compound, symmetry, case, method, surface energy [J/m²]
SrPt2CuGa, I-4m2, "(100) surface, 4.2 Å film", PBEsol, 1.1